First-principles data

KTlCl2 (P-3m1) by RPBE => unit cell volume (4 atoms) 147.9 Å³
Rb2PbSnF6 (P4/mmm) by r2SCAN => unit cell volume 213.4 Å³, number of formula units Z 1, volume per atom 21.34 Å³
LiPd5Be3Ga (P4/mmm) by r2SCAN => unit cell volume (Z = 2) 242.8 Å³
K2HI (P4/mmm) by PET-OMAD-S (machine-learned potential) => unit cell volume (4 atoms) 147.1 Å³